Computed values

1. rocksalt ZrN: r²SCAN (remark: without LO-TO splitting) maximum zone-center phonon frequency (no LO-TO splitting) 488 1/cm
2. magnesite (MgCO3): PBE0 calculated band-gap energy 8.0 eV